First-principles data

Au₂SnBi₂ (No. 11), (010) slab, 4.3-Å-thick slab / r2SCAN+SOC / workfunction 4.21 eV
Sr6Ru5O18 (R-3), (0001) surface / r2SCAN meta-GGA / workfunction 4.35 eV
BaTi₂As₂O (No. 123), (101) slab, outermost layer TiO, subsurface As / r2SCAN meta-GGA / workfunction 2.84 eV
LiSbS (No. 11), (010) slab, 19.6-Å-thick slab / DFT (PBEsol) / workfunction 4.27 eV
Pd8Al21 (I41/a), (110) surface, ending in Al (out of 3 Al) over Al and Pd / r2SCAN meta-GGA / workfunction 4.51 eV
HoCo₂Si₂ (No. 139), (001) slab, outermost layer Ho, subsurface Si / r2SCAN meta-GGA / workfunction 2.93 eV
InGaBi₂ (No. 129), (101) slab / r2SCAN+rVV10 / workfunction 4.18 eV
spinel CuFeCr₄S₈, (331) slab, outermost layer a half-occupied layer of S, subsurface Cr, Fe, a half-occupied layer of S, 2 S, 2 Cr (out of 3 Cr) and 2 S / r2SCAN meta-GGA / workfunction 5.79 eV